Simulation summary

crystal & symmetry & functional & result \\
\hline
Cu$_{2}$Fe$_{3}$NbO$_{24}$P$_{6}$ & P1 & r2SCAN+U & unit cell volume 439.2 Å³; number of atoms in the cell 36 \\
Ge3Mo2O9 & P-1 & r2SCAN+U & volume of the unit cell 289.5 Å³; number of atoms in the cell 28 \\
Ta & Pm-3n & EAM (force field) & unit cell volume 146.1 Å³; number of atoms in the cell 8 \\
InAlP2 & P3m1 & GGA-PBE & volume of the conventional unit cell 93.97 Å³; number of formula units Z 1 \\
GaLiMg$_{14}$ & Amm2 & GGA-PBEsol & unit cell volume 692.7 Å³; number of atoms in the cell 32; volume per atom 21.65 Å³ \\
CMo$_{2}$NTi$_{4}$ & P$\bar{3}$m1 & GGA-PBE & unit cell volume (Z = 1) 106.9 Å³ \\
Ba2PtPdGe4 & Amm2 & GGA-PBEsol & cell volume 363.0 Å³; number of atoms in the cell 16 \\
wurtzite magnesium telluride & - & PET-OMAD-S (machine-learned potential) & unit-cell volume 133.4 Å³; number of formula units Z 2 \\
CaPt$_{2}$SnZr & I$\bar{4}$m2 & HSE06 & conventional cell volume (10 atoms) 220.3 Å³; volume per atom 22.04 Å³ \\
NbSi$_{6}$TaW & Fmm2 & PET-MAD-S 1.6 (machine-learned potential) & conventional cell volume 505.4 Å³; number of formula units Z 4; volume per atom 14.04 Å³ \\
YV2Al4 & I4/mmm & r²SCAN & conventional cell volume 234.0 Å³; number of atoms in the cell 14 \\
HgO$_{2}$Ti & Pmmn & r2SCAN+rVV10 & unit cell volume 127.4 Å³; number of formula units Z 2 \\
bcc elemental iron & Im$\bar{3}$m & r²SCAN & cell volume 23.53 Å³; number of atoms in the cell 2; volume per atom 11.76 Å³ \\
cadmium carbodiimide (CdCN$_{2}$) & R$\bar{3}$m & LDA & unit cell volume (hexagonal axes) 151.1 Å³; number of atoms in the cell 12 \\
Cd5ZnS6 & C2/m & MACE-MPA-0 (machine-learned potential) & volume of the conventional unit cell 496.6 Å³; number of formula units Z 2; volume per atom 20.69 Å³ \\
Al$_{2}$Au$_{8}$Cu$_{3}$ & C2/m & r²SCAN & unit cell volume (Z = 2) 434.7 Å³ \\
Ag$_{2}$PbS$_{4}$Zn & I$\bar{4}$ & HSE06 & unit cell volume 382.7 Å³; number of formula units Z 2 \\
K3Ta2AsO9 & P-3m1 & optB88-vdW & unit cell volume 181.8 Å³; number of atoms in the cell 15 \\
PdTi$_{2}$Zn & I4/mmm & GGA-PBEsol & volume of the conventional unit cell (8 atoms) 118.7 Å³ \\
elemental ruthenium (Ru) & Fm$\bar{3}$m & optB86b-vdW & conventional cell volume 54.23 Å³; number of atoms in the cell 4 \\
Ra2Pt2Ag & Immm & r²SCAN & cell volume V 278.8 Å³; number of atoms in the cell 10 \\
tetragonal barium dioxide & I4/mmm & RPBE & volume of the conventional unit cell (6 atoms) 107.2 Å³ \\
Co$_{4}$Ni$_{3}$PtTi$_{4}$W$_{4}$ & Immm & r²SCAN & unit cell volume 422.0 Å³; number of atoms in the cell 32; volume per atom 13.19 Å³ \\
praseodymium hexaboride (PrB$_{6}$) & Pm$\bar{3}$m & revTPSS & unit cell volume (Z = 1) 70.14 Å³ \\